Task: estimate the hybrid DFT (HSE06) result for monoclinic Ba3CaPt2O9 (No. 15).
Answer: calculated min. direct gap 0.67 eV

Q: What does DFT (r2SCAN) give for orthorhombic Y2TiO5 (No. 62) (at a temperature of 300 K)?
A: The 100 × F_cubic/F_harmonic at classical thermal displacements is 14, the four-phonon share of heat-carrying phonon scattering in per cent is 3 and the percentage of lattice thermal conductivity from wave-like tunnelling is 7.